First-principles data

Task: estimate the r2SCAN result for a neutral Fe vacancy in Fe2Si (space group P-3m1) (site 1b at 0 0 0.5, Fe-rich).
Answer: unrelaxed formation energy E_f 1.13 eV and ΔM_tot 0.0 Bohr magnetons

Task: estimate the r2SCAN result for MoO8V2 (space group C2/m).
Answer: average electronic dielectric constant 7.84

Q: What does r2SCAN give for Co2SbTe3 (space group Pm)?
A: The Sb-site V_zz is 29.3 ×10²¹ V/m², the Sb quadrupolar asymmetry parameter η_Q is 0.08, the magnitude of the Sb quadrupole coupling constant is 384 MHz and the highest nuclear quadrupole resonance frequency of antimony is 115 MHz.

Task: estimate the r2SCAN+rVV10 with HSE06 band edges result for N_{S} in RbS2Sb (space group P-1) (most favourable growth environment for this defect, position 2i, (x, y, z) = (0.29, 0.38, 0.62)).
Answer: formation energy (charge +2, Fermi level at VBM) 1.79 eV, formation energy (charge 0, Fermi level at VBM) 2.94 eV and formation energy (charge -1, Fermi level at VBM) 3.93 eV

Q: What does r2SCAN give for MnSbSe (space group P21/c)?
A: The N(E_F) including spin-orbit coupling is 0.25 per eV per atom.

Q: What does r2SCAN+rVV10 give for RbAuUSe2S (space group C2/m)?
A: The size of the spin moment per uranium atom with spin-orbit interaction included is 1.85 Bohr magnetons.

Task: estimate the PET-OMat-S (machine-learned potential) result for CdPb2SnTe4 (space group Cccm) (+1.6% uniaxial deformation along [100]).
Answer: volume per atom 33.3 Å^3/atom

Q: What does r2SCAN give for Mo2Ta5 (space group P-1)?
A: The L* (CIELAB colour) is 79, the CIELAB a* is 0.00, the b* coordinate in CIELAB colour space is 2 and the CIELAB chroma C* is 2.

Task: estimate the r2SCAN+rVV10 result for the monoclinic MgWO4(110)/cubic ScF3(110) interface.
Answer: work of separation 1.23 J/m2, shortest nearest-neighbor distance across the interface 1.91 Å and interface dipole Δ -0.67 eV

Task: estimate the r2SCAN result for CuV (space group P4/nmm).
Answer: volume per atom 12.6 Å^3/atom

Task: estimate the r2SCAN+rVV10 with HSE06 band edges result for the half-Heusler YNiSb(110)/zircon-type HfSiO4(101) heterojunction.
Answer: valence-band offset (YNiSb minus HfSiO4) 4.51 eV and conduction-band offset (YNiSb minus HfSiO4) -2.38 eV

Task: estimate the r2SCAN result for Mg2Ag7Sn2Bi (space group Cmmm).
Answer: absorptive part of the interband relative permittivity at 0.5 eV 77, absorptive part of the interband relative permittivity at 0.75 eV 54, absorptive part of the interband relative permittivity at 1 eV 37, absorptive part of the interband relative permittivity at 1.25 eV 25, absorptive part of the interband relative permittivity at 1.5 eV 20 and absorptive part of the interband relative permittivity at 2 eV 17